* NbGaBa2O6 (Fm-3m), V(O): r²SCAN with HSE06 band edges (2-/-) level relative to the valence band maximum 4.44 eV
* CdFeCl4 (I-4): r²SCAN+U+rVV10 cell volume per atom 27 A^3/atom
* In2Ba4Te2S5 (P4/mbm), at a temperature of 600 K: r²SCAN+rVV10 ω at 50% κph accumulation (100 nm grains) 35 cm⁻¹, ω at 90% κph accumulation (100 nm grains) 92 cm⁻¹
* Cu2Mn2N (P4/mmm): MS1 (remark: doubtful: it includes the strain energy of another functional's geometry) energy of mixing ΔE_mix (reference states: Cu4N and Mn4N, both in space group Pm-3m) 0.639 meV/atom
* TiPd2Ag (P4/mmm): r²SCAN (remark: metallic, and in good metals electrons carry most of the heat) K/μ 3.97, longitudinal sound velocity 4.66 km s⁻¹, transverse elastic wave velocity vt 2.03 km s⁻¹, mean sound velocity vm 2.29 km s⁻¹, TD 272 K, amorphous limit of the lattice thermal conductivity 0.77 W m⁻¹ K⁻¹
* Al2Ni3Y (P6/mmm): r²SCAN elastic constant C11 224 GPa, elastic constant C12 80.4 GPa, elastic constant C13 93.4 GPa, elastic constant C33 245 GPa, elastic constant C44 71.9 GPa
* Nb3N2 (R-3c): r²SCAN density of states at the Fermi level 0.51 per eV per atom
* Cu3F8 (P2_1/c): r²SCAN elastic constant C46 1.6 GPa